Computed values

HSE gives cotunnite-type barium dibromide an optical permittivity ε_opt of 3.44, a refractive index (RI) of 1.86, a linear birefringence of 0.013, a reflectance R (hν < E_g) of 0.090 and an optical polarizability of 10.8 Å³ per formula unit. As measured, it has a refractive index of 1.75 (orthorhombic, at 589 nm).
r²SCAN predicts that Sr3TcN3 in R-3 has a zz component of the Sr electric-field-gradient tensor in its principal axis system of 4.98 ×10²¹ V/m², an electric field gradient asymmetry η at the strontium nucleus of 0.96, a magnitude of the Sr quadrupole coupling constant of 36.7 MHz, a highest-frequency Sr NQR line of 5.64 MHz, a zz component of the Tc electric-field-gradient tensor in its principal axis system of 2.99 ×10²¹ V/m² and an electric field gradient asymmetry η at the technetium nucleus of 0.00.
r²SCAN gives CoNi2Zn in Pmmm, orthorhombic a formation enthalpy of -0.07 eV/atom.
HSE06+BSE gives xenon (Xe) in Im-3m, cubic (+2.4% shear strain between [001] and [110]) a binding energy of the lowest Q = 0 exciton of 1.594 eV, a lowest bright exciton energy of 5.759 eV and an index of refraction n at a wavelength of 589 nm accounting for electron-hole attraction of 1.596. Measurements on unstrained Xe (fcc, Fm-3m) find an exciton binding energy of 1.02 eV (Wannier series Rydberg from n>1 states; n=1 exciton deviates, exciton series spectra). Measurements on unstrained Xe (solid, Fm-3m) find a refractive index of 1.443 (at 546.1 nm, solid at the triple point).
r²SCAN gives HfTiRuIr in F-43m, cubic a D(E_F) with spin-orbit interaction of 0.74 per eV per atom and a cohesive energy with SOC of 6.64 eV/atom.
r²SCAN predicts that GdGaF6 in R-3, rhombohedral has a cell volume per atom of 15.2 Å³ per atom.
SevenNet-0 (machine-learned potential) predicts that strontium iron niobate (Sr2FeNbO6) in C2/m, monoclinic (remark: not the ground state) has a cell volume per atom of 13.0 Å³ per atom.
r²SCAN predicts that YV6Sn2Ge4 in P6/mmm, hexagonal has a real permittivity ε′ at 633 nm of 0.62 and an ε_2 at 633 nm of 20.
r2SCAN+rVV10 predicts that Ba3La2Ge2Se4 in R-3m, rhombohedral has a formation enthalpy of -1.92 eV/atom.
r²SCAN predicts that NbPt9Cu2 in P4/mmm, tetragonal has an interband contribution to ε_2 at 3 eV of 15 and an interband contribution to ε_2 at 5 eV of 6.1.
r²SCAN gives ScCo2Ge2 in I4/mmm, tetragonal a L* value of 71, an a* coordinate in CIELAB color space of 4, a b* of -3 and a chroma C* of 5.
r2SCAN+rVV10 predicts that the AgHgSbSe2(0 1 0) surface in P21/m, monoclinic has a surface energy per unit area of 0.16 J/m2.
r2SCAN with HSE06 band edges gives N on O's site in post-perovskite MgGeO3 in Cmcm (site 8f at 0 0.37 0.56, in the growth that favours it most) an E_form at the VBM (q = +3) of -0.38 eV, an E_form at the VBM (q = +2) of -0.16 eV, an E_form at the VBM (q = +1) of 1.01 eV, an E_form at the VBM (q = 0) of 2.74 eV and an E_form at the VBM (q = -1) of 5.46 eV.
r2SCAN+rVV10 with HSE06 band edges predicts that a N_S center in 4H-stannic sulfide (site 2b at 1/3 2/3 0.38) has a free-to-bound emission linewidth at 300 K (hole capture in charge state -1) of 0.42 eV.
HSE predicts that Ba2CePaSb4 in P2/m, monoclinic has a computed smallest valence-to-conduction band separation at the same k-point of 0.40 eV.
r²SCAN gives NbMoB in Cmcm, orthorhombic a zz component of the Nb electric-field-gradient tensor in its principal axis system of 2.03 ×10²¹ V/m², an electric field gradient asymmetry η at the niobium nucleus of 0.15, a magnitude of the Nb quadrupole coupling constant of 15.7 MHz, a highest-frequency Nb NQR line of 2.62 MHz, a zz component of the Mo electric-field-gradient tensor in its principal axis system of 1.74 ×10²¹ V/m² and an electric field gradient asymmetry η at the molybdenum nucleus of 0.13.